Calculated properties

We ran r²SCAN+U on monoclinic Na2NiV2O4F6·2H2O (space group P21/c, no. 14) and found that its elastic stiffness C11 is 119 GPa, its elastic stiffness C12 is 42.5 GPa, its elastic stiffness C13 is 23.9 GPa, its elastic stiffness C22 is 82.1 GPa, its elastic stiffness C23 is 32.0 GPa and its elastic stiffness C33 is 71.8 GPa.